r²SCAN shifted to the HSE06 gap predicts that BaSr2F8 (Cm) has a long-wavelength refractive index of 1.60, an ion-clamped dielectric constant of 2.55, an index of refraction at 589 nm of 1.65, a long-wavelength birefringence of 0.201, an optical anisotropy Δn (589 nm) of 0.257 and an Abbe number (ν<sub>d</sub>) of 11.
r²SCAN+U and HSE06 gives V<sub>4</sub>FeCuO<sub>12</sub> (C2) a band center of the strongest IR absorption of 674 cm⁻¹, an I<sub>IR</sub> of the strongest band of 8703 km/mol, a total IR intensity of 23167 km/mol and a frequency of the highest polar LO mode of 982 cm⁻¹.
r²SCAN+U+rVV10 predicts that K<sub>2</sub>Co(CO<sub>3</sub>)<sub>2</sub>·4H<sub>2</sub>O (P2<sub>1</sub>/c) has an average on-site force constant of K of 46 N/m, an average on-site force constant of Co of 196 N/m, an average on-site force constant of H of 230 N/m, an average on-site force constant of C of 888 N/m and an average on-site force constant of O of 437 N/m.
DFT-r2SCAN predicts that a neutral Mg vacancy in Mg2HgCdS4 (I-42m) (Mg-rich) has a change in net magnetic moment of 0.0 Bohr magnetons.
DFT-r2SCAN predicts that Pb<sub>4</sub>GeSe<sub>2</sub>Te<sub>3</sub> (R3m) (on the lattice of Pb4SnSe2Te3) has a calculated electronic band gap of 1.03 eV.
DFT-r2SCAN gives ZnPd<sub>6</sub>Mg<sub>3</sub> (P2<sub>1</sub>/m) a ΔE<sub>f</sub> of -0.61 eV per atom.
DFT-r2SCAN gives BiInTeSe (R-3m) (2 + 2 superlattice) a D<sub>calc</sub> of 7.084 g/cm³, a mean nearest-neighbour distance of 3.101 Å, an a of 4.418 Å, a length of lattice vector c of 44.13 Å, a Te–neighbour distance averaged over the 6 closest atoms of 3.216 Å and a Se–neighbour distance averaged over the 6 closest atoms of 3.078 Å.
DFT-r2SCAN predicts that a (121) slab of Pd<sub>14</sub>MnLiS<sub>16</sub> (Cm) has an E<sub>surf</sub> of 0.88 J m⁻².
DFT-r2SCAN predicts that Ca3Al2Ge2 (Immm) has a minimum Al–Ge interatomic distance of 2.50 Å, a minimum Ca–Ge interatomic distance of 3.12 Å and a minimum Ca–Al interatomic distance of 3.16 Å.
MS2 gives Zn<sub>3</sub>LaAl<sub>2</sub> (P6/mmm) a density of states within about 0.2 eV of the Fermi energy of 0.491 states/eV per atom.
DFT-r2SCAN gives GaInCr<sub>4</sub>N<sub>2</sub> (P-6m2) an elastic stiffness constant C<sub>11</sub> of 259 GPa, an elastic stiffness constant C<sub>12</sub> of 74.9 GPa, an elastic stiffness constant C<sub>13</sub> of 73.7 GPa, an elastic stiffness constant C<sub>33</sub> of 276 GPa and an elastic stiffness constant C<sub>44</sub> of 105 GPa.
mBEEF gives K2YBiSe2S2 (P2/m) a ΔE<sub>f</sub> of -1.47 eV per atom.
DFT-r2SCAN gives ZnLi<sub>2</sub>GeO<sub>4</sub> (Pc) (remark: signs depend on the cell's orientation) a d31 coefficient of 0.3 pC/N, a d32 coefficient of -0.3 pC/N, a d33 coefficient of 0.0 pC/N and a d35 coefficient of 6.4 pC/N.
DFT-r2SCAN gives Co<sub>4</sub>MnTi<sub>5</sub> (P4/mmm) a mean ε2 over 800–2500 nm (interband only, no Drude term) of 20.
DFT-PBEsol predicts that the neutral calcium vacancy in AlCu<sub>3</sub>Ca<sub>2</sub>Ge<sub>4</sub> (P-4m2) (30-atom cell, from the pure elements) has a formation energy E<sub>f</sub> of 3.31 eV.
DFT-r2SCAN gives Al<sub>7</sub>CuSr<sub>2</sub> (P-4m2) an EFG tensor eigenvalue V<sub>zz</sub> for Sr of 1.62 ×10²¹ V/m², a Sr-site field-gradient asymmetry parameter of 0.87, a magnitude of e²qQ/h at the Sr site of 11.9 MHz, a highest Sr NQR frequency of 1.86 MHz, an EFG tensor eigenvalue V<sub>zz</sub> for Cu of -1.92 ×10²¹ V/m² and a Cu-site field-gradient asymmetry parameter of 0.00.